At the r2SCAN+rVV10 level, melt-quenched amorphous Hf0.62Si0.38O1.69N0.21 (remark: a learned potential made the glass) shows a mean Born charge (Hf) of 4.73 e, a mean Born charge (N) of -2.58 e, a mean Born charge (O) of -2.20 e and a mean Born charge (Si) of 3.48 e. At the r2SCAN level, Zn2Ca3Si4 (C2/m) shows a volume of 20.9 Å³ per atom. According to r2SCAN, δ-zinc dicyanoaurate (C2/c) has an electron mass (along a) of 0.64 m_e, an electron mass (along b) of 2.1 m_e and an electron mass (normal to the ab plane) of 48 m_e. At the HSE06 level, Ti2ScNa3Se6 (C2/m) shows a computed least direct gap of 1.81 eV. At the r2SCAN level, Al6RhRuNb4 (P-3m1) shows a bulk modulus of 177 GPa. At the r2SCAN level, PtNi (I41/amd) shows a log moment slope with log volume of 0.78 and a hydrostatic bulk modulus of 234 GPa. According to r2SCAN, Y3BS2 (Fddd) has an interband ε2 (3 eV) of 5.5 and an interband ε2 (5 eV) of 6.1. At the r2SCAN + spin-orbit coupling level, Al2CS (P-4m2) (remark: The undoped crystal's own electrons and holes change the coefficient by 10 μV/K or more up to 10¹⁸ per cm³ at 900 K, and the second set's often at heavier doping and lower temperature too. Those values hang on the gap, and on giving electrons and holes the same relaxation time. r2SCAN usually makes a gap too narrow. HSE06 gives these bands a gap of 1.18 eV) shows a undoped Seebeck coefficient (a, 600 K) of -412 μV/K, a undoped Seebeck coefficient (a, 900 K) of -246 μV/K, a undoped Seebeck coefficient (c, 600 K) of -259 μV/K and a undoped Seebeck coefficient (c, 900 K) of -209 μV/K.